A N interstitial (N$_{\mathrm{i}}$) in NbSiO$_{4}$ in I4$_{1}$/amd, no. 141 was studied in r2SCAN (remark: may include the filling of a band, with the framework broken), where its binding energy E$_{b}$ of one inserted N atom equals -1.82 eV.